{"compound": "Zr2HgC", "space_group": "P6_3/mmc, hexagonal", "method": "DFT (PBEsol)", "cell volume V (8 atoms) [Å³]": 139.8, "volume per atom [Å³]": 17.47}
{"compound": "NbTiCN", "space_group": "P3m1, trigonal", "method": "SevenNet-0 (machine-learned potential)", "unit cell volume (4 atoms) [Å³]": 43.23}